Within DFT-PBEsol, pyrite-type germania is found to have a cell volume V (12 atoms) of 104.6 Å³.
Within mBEEF, ordered Hf0.5Zr1.5Zn [#99] is found to have a cell volume V of 120.1 Å³ and a number of atoms in the cell of 6.
NbP4 [#15] was studied in PET-MAD-S 1.6 (machine-learned potential), where its cell volume V equals 349.3 Å³ and its number of atoms in the cell equals 20.
Within MS-PBEl, HfMoCu [P4/nmm] is found to have a cell volume V of 95.78 Å³ and a number of formula units Z of 2.
Within optB86b-vdW, Sr2PdGa [R3m] is found to have a cell volume V (hexagonal axes, Z = 3) of 395.0 Å³.
triclinic iridium ditelluride [#2] was studied in PET-OMat-S (machine-learned potential), where its cell volume V equals 381.8 Å³ and its number of formula units Z equals 5.
Within DFT-r2SCAN, FePdP [P4/nmm] is found to have a cell volume V (6 atoms) of 76.19 Å³.
akimotoite (magnesium metasilicate) [#148] was studied in rigid-ion Morse (force field), where its cell volume V (hexagonal axes) equals 277.7 Å³ and its number of atoms in the cell equals 30.
HfGeSi4N8 [#82] was studied in GFN1-xTB (tight binding), where its cell volume V (28 atoms) equals 316.6 Å³.
Within DFT-r2SCAN, fcc rhenium is found to have a cell volume V of 59.00 Å³ and a number of atoms in the cell of 4.
Pb3Sc2O6 [I4/mmm] was studied in DFT-r2SCAN, where its cell volume V (Z = 2) equals 339.9 Å³ and its volume per atom equals 15.45 Å³.
CdSnO2 [#36] was studied in rVV10, where its cell volume V equals 253.8 Å³ and its number of atoms in the cell equals 16.
ScGeO [#129] was studied in SevenNet-0 (machine-learned potential) (remark: doubtful: it relaxed to a cell whose proportions differ from the given one's by over 8%), where its cell volume V equals 78.89 Å³, its number of atoms in the cell equals 6 and its volume per atom equals 13.15 Å³.
Within PET-OMat-S (machine-learned potential), WMoN3F3 [Cm] is found to have a cell volume V (16 atoms) of 257.0 Å³.
BaMgSbF7 [#14] was studied in DFT-r2SCAN, where its cell volume V equals 607.6 Å³ and its number of formula units Z equals 4.
FeCo3Al2 [#123] was studied in DFT-r2SCAN, where its cell volume V (Z = 1) equals 68.52 Å³.
Within r2SCAN+U, Mn2Nb2O9 [#12] is found to have a cell volume V (26 atoms) of 279.8 Å³.
NiMoO3 [P21/m] was studied in r2SCAN+U, where its cell volume V equals 860.0 Å³, its number of formula units Z equals 16 and its volume per atom equals 10.75 Å³.
Within SOGGA, MoMnIrSi [#44] is found to have a cell volume V of 104.0 Å³ and a number of atoms in the cell of 8.
Within LAK, Pd2PtSn [#123] is found to have a cell volume V of 68.79 Å³ and a number of atoms in the cell of 4.
Within PBEsol+D3, paraguanajuatite (bismuth(III) selenide) is found to have a cell volume V (hexagonal axes, Z = 3) of 406.1 Å³ and a volume per atom of 27.08 Å³.
PtZn [#129] was studied in r2SCAN+SOC, where its cell volume V equals 58.34 Å³ and its number of atoms in the cell equals 4.
Within DFT-r2SCAN, MnCo2Pt [#123] is found to have a cell volume V of 52.48 Å³ and a number of atoms in the cell of 4.
CuGePS [R3m] was studied in DFT-PBEsol, where its cell volume V (hexagonal axes, Z = 3) equals 221.2 Å³.